| Crystal | Symmetry | Functional | La 5d PDOS per atom integrated over occupied states | La 4f PDOS per atom integrated over occupied states | Band center ε_4f − E_VBM of occupied La states [eV] | Tm 5d PDOS per atom integrated over occupied states | S 3p PDOS per atom integrated over occupied states | Band center ε_3p − E_VBM of occupied S states [eV] |
|---|---|---|---|---|---|---|---|---|
| orthorhombic LaTmS3 | Pnma, #62 | r²SCAN | 1.7 | 0.2 | -1.63 | 1.8 | 4.7 | -2.08 |